Computed values

Task: estimate the DFT (r2SCAN) result for tetragonal Sc3VPt12 in P4/mmm.
Answer: energy above hull 0.0 meV/atom, cohesive energy 6.28 eV/atom, states at Fermi level 0.67 per eV per atom, unenhanced Sommerfeld coefficient 25.1 mJ/(mol K²), density 16.92 g/cm³ and formation energy with spin-orbit coupling -0.946 eV/atom

Task: estimate the DFT (r2SCAN) result for tetragonal Zr2Ru5B2Sb in P4/mbm.
Answer: energy above hull 0.0 meV/atom, cohesive energy 6.44 eV/atom, states at Fermi level 0.31 per eV per atom, unenhanced Sommerfeld coefficient 7.3 mJ/(mol K²), density 9.93 g/cm³ and formation energy with spin-orbit coupling -0.661 eV/atom